Simulation summary

Task: estimate the DFT-PBEsol result for tetragonal LaPdIn2Si [I4mm, tetragonal].
Answer: unit cell volume (10 atoms) 218.4 Å³

Task: estimate the rVV10 result for trigonal Sn2CrMoS8 [P3m1, trigonal] (remark: not the ground state; doubtful: two programs disagree under rVV10).
Answer: cell volume V (12 atoms) 248.6 Å³

Task: estimate the DFT-PBEsol result for In3GaAlSb5 [R3m].
Answer: unit cell volume (hexagonal axes, 30 atoms) 968.6 Å³

Q: What does PBE+D3(BJ) give for hexagonal TaWSe4 [P-6m2, hexagonal]?
A: The unit cell volume (Z = 1) is 122.9 Å³ and the volume per atom is 20.49 Å³.

Task: estimate the r²SCAN+D3(BJ) result for tetradymite-type Sb2SeTe2 [R-3m, rhombohedral].
Answer: unit cell volume (hexagonal axes) 462.5 Å³ and number of atoms in the cell 15

Task: estimate the OFR2 result for orthorhombic W6PbGe2P3 [Cmm2, orthorhombic].
Answer: volume of the conventional unit cell 376.4 Å³ and number of formula units Z 2

Q: What does r²SCAN+rVV10 give for tetragonal NaAgAl2Se4 [I-4, tetragonal]?
A: The unit cell volume (Z = 2) is 401.3 Å³.

Q: What does DFT-r2SCAN give for monoclinic Al4NPAs2 [Cm, monoclinic]?
A: The unit cell volume is 296.6 Å³ and the number of formula units Z is 2.

Q: What does vdW-DF2 give for tetragonal Ta4AuIn3 [P4/mmm, tetragonal]?
A: The cell volume V is 165.1 Å³, the number of formula units Z is 1 and the volume per atom is 20.64 Å³.

Task: estimate the DFT-r2SCAN result for tetragonal Cd2Si3Se8 [P-4, tetragonal].
Answer: unit cell volume 352.0 Å³ and number of atoms in the cell 13

Task: estimate the PBE+U result for rhombohedral H2TaNbO6 [R3, rhombohedral].
Answer: volume of the unit cell (hexagonal axes) 275.7 Å³, number of formula units Z 3 and volume per atom 9.189 Å³

Task: estimate the DFT-r2SCAN result for CsY18Au38 [Fmm2].
Answer: volume of the conventional unit cell 5041 Å³ and number of atoms in the cell 228

Q: What does DFT-r2SCAN give for Fe2Rh3Al [Cmmm]?
A: The volume of the conventional unit cell (12 atoms) is 160.0 Å³.

Task: estimate the MEAM (force field) result for tetragonal PdCu3 [I4/mmm, tetragonal].
Answer: unit-cell volume 96.07 Å³, number of atoms in the cell 8 and volume per atom 12.01 Å³

Task: estimate the rev-vdW-DF2 result for ReSTe [F-43m].
Answer: unit cell volume (48 atoms) 1048 Å³ and volume per atom 21.84 Å³

Q: What does DFT-HSE06 give for tetragonal cesium tetrafluoromanganate(II) [I4/mmm, tetragonal]?
A: The volume of the conventional unit cell is 282.2 Å³, the number of formula units Z is 2 and the volume per atom is 20.16 Å³.